DFT results

At the r2SCAN meta-GGA level, SrAg<sub>2</sub>PdF<sub>6</sub> (P2<sub>1</sub>/c, No. 14) shows an energy of formation of -2.1 eV/atom.
At the BEEF-vdW level, Al2BiAsTe4 (P2/m) shows an energy of formation of 0.0 eV/atom.